We ran HSE06 on SnPb₂TeO₄Br₂ (Amm2) and found that its volume of the unit cell is 409.2 Å³ and its number of formula units Z is 2.
We ran PET-OMat-S (machine-learned potential) on SrMgLi₂Ga₂ (P-3m1) and found that its cell volume (Z = 1) is 136.1 Å³ and its volume per atom is 22.68 Å³.
We ran PBEsol on Sr₃SiS (P3m1) and found that its volume of the conventional unit cell (5 atoms) is 165.9 Å³ and its volume per atom is 33.18 Å³.
We ran r2SCAN on ZrTiW4Mo6 (C2/m) and found that its volume of the conventional unit cell is 386.9 Å³ and its number of atoms in the cell is 24.
We ran PBE on BeCl2 (P3121) and found that its cell volume V (Z = 3) is 196.7 Å³.
We ran r2SCAN+D3(BJ) on MgSc4Al5 (P4/mmm) and found that its unit cell volume (Z = 1) is 187.5 Å³.
We ran r2SCAN+U on Cs₂KNiF₆ (I4/mmm) and found that its unit cell volume is 355.6 Å³ and its number of formula units Z is 2.
We ran PET-OMAD-S (machine-learned potential) on defect chalcopyrite ZnIn₂Te₄ and found that its unit cell volume (14 atoms) is 457.2 Å³ and its volume per atom is 32.66 Å³.
When W6Co7 (R-3m) is calculated with r2SCAN, the unit cell volume (hexagonal axes, 39 atoms) is 499.2 Å³.
We ran SCAN on CsKAcBiTe₄ (P2/m) and found that its volume of the unit cell is 339.0 Å³, its number of formula units Z is 1 and its volume per atom is 42.38 Å³.
When Y₂Cu₂In (P4/mbm) is calculated with r2SCAN+rVV10, the volume of the conventional unit cell is 208.2 Å³ and the number of formula units Z is 2.
We ran BEEF-vdW on CaBiSeS (R3m) and found that its cell volume V (hexagonal axes) is 330.1 Å³, its number of formula units Z is 3 and its volume per atom is 27.51 Å³.
When RbCaIrH₆ (F-43m) is calculated with PBEsol, the volume of the conventional unit cell (Z = 4) is 450.4 Å³.
When 2H-WTe₂ (P6₃/mmc) is calculated with rev-vdW-DF2, the unit cell volume (Z = 2) is 152.8 Å³.
We ran LDA on Al3Ga2Sb3As2 (R3m) and found that its unit cell volume (hexagonal axes) is 773.5 Å³ and its number of atoms in the cell is 30.
When BaSrCdB₂O₆ (Cm) is calculated with HISS, the cell volume is 284.1 Å³ and the number of formula units Z is 2.
We ran LDA on BaSr₂Bi₂ (P-3m1) and found that its unit cell volume is 197.9 Å³ and its number of formula units Z is 1.
When L12 NbRu3 (Pm-3m) is calculated with PBEsol, the unit cell volume is 57.13 Å³ and the number of atoms in the cell is 4.
We ran r2SCAN+D4 on skippenite (Bi₂TeSe₂) (R-3m) and found that its unit cell volume (hexagonal axes, Z = 3) is 468.8 Å³ and its volume per atom is 31.25 Å³.
We ran MACE-MPA-0+D3(BJ) (machine-learned potential) on ordered Cd₀.₅Zn₀.₅Se (I-42d) and found that its volume of the unit cell is 410.1 Å³ and its number of atoms in the cell is 16.
When Sr₄As₂O (I4/mmm) is calculated with SevenNet-l3i5+D3(BJ) (machine-learned potential), the volume of the unit cell is 378.5 Å³, the number of atoms in the cell is 14 and the volume per atom is 27.04 Å³.
When ordered Zn₀.₅Cd₀.₅S₀.₅Se₀.₅ (Cm) is calculated with Stillinger-Weber (force field), the conventional cell volume is 380.5 Å³, the number of atoms in the cell is 16 and the volume per atom is 23.78 Å³.
We ran GFN1-xTB (tight binding) on Ga₃SbN₄ (Cm) and found that its volume of the unit cell is 211.3 Å³ and its number of atoms in the cell is 16.
We ran PBEsol on VB (I4₁/amd) and found that its cell volume (Z = 8) is 141.6 Å³.